According to r2SCAN meta-GGA, ordered Sn₀.₅Ge₀.₅ (space group Pmma, #51) has a unit cell volume of 115.4 Å³ and a number of atoms in the cell of 4.
At the r2SCAN meta-GGA level, MnTi₃ (space group P4/mmm, #123) shows a unit cell volume (4 atoms) of 61.12 Å³.
According to DFT-LDA, AlCuRuNb (space group F4̄3m, #216) has a unit cell volume (Z = 4) of 222.0 Å³.
At the SevenNet-0 (machine-learned potential) level, FeLa₂LiO₆ (space group R3̄, #148) (remark: not the ground state) shows a unit cell volume (hexagonal axes) of 350.7 Å³ and a number of atoms in the cell of 30.
At the r2SCAN meta-GGA level, AgZrHf (space group P4/nmm, #129) shows a unit cell volume (6 atoms) of 124.8 Å³.
At the r2SCAN+rVV10 level, Ba₃Ge₄C₂ (space group Ibam, #72) shows a unit cell volume (Z = 4) of 968.4 Å³.
At the HSE06 hybrid DFT level, ordered Cs₀.₂₅K₀.₇₅F (space group I4₁32, #214) shows a unit cell volume of 1380 Å³, a number of atoms in the cell of 64 and a volume per atom of 21.56 Å³.
At the r2SCAN meta-GGA level, Ti₂NbHfSi₄ (space group Pmmm, #47) (remark: doubtful: the cell's symmetry or starting geometry may have kept it from a lower structure) shows a unit cell volume of 124.6 Å³, a number of atoms in the cell of 8 and a volume per atom of 15.57 Å³.
At the PET-OMAD-S+D3(BJ) (machine-learned potential) level, Cu3VSSe3 (space group R3m) shows a unit cell volume (hexagonal axes) of 458.5 Å³ and a number of formula units Z of 3.
According to r2SCAN meta-GGA, NiMg₂Ca₂As₃ (space group P6₃/mmc, #194) has a unit cell volume (Z = 2) of 345.0 Å³.
According to r2SCAN meta-GGA, KBC₇ (space group Pmmm, #47) has a unit cell volume (18 atoms) of 236.3 Å³ and a volume per atom of 13.13 Å³.
At the HSE06 hybrid DFT level, Sr₂ZnNBi (space group P2₁/m, #11) shows a unit cell volume of 259.8 Å³, a number of atoms in the cell of 10 and a volume per atom of 25.98 Å³.
At the HSE06 hybrid DFT level, BiMgCaH (space group P4/nmm, #129) shows a unit cell volume of 176.2 Å³, a number of formula units Z of 2 and a volume per atom of 22.03 Å³.
According to PET-OMAD-S (machine-learned potential), Ga₂ZrSc₂ (space group P4/mbm, #127) has a unit cell volume (10 atoms) of 194.1 Å³.
According to r2SCAN meta-GGA, BaO (space group P63/mmc) has a unit cell volume (4 atoms) of 99.49 Å³.
At the MACE-MPA-0 (machine-learned potential) level, InHf₃P (space group Cmcm, #63) shows a unit cell volume of 413.7 Å³ and a number of formula units Z of 4.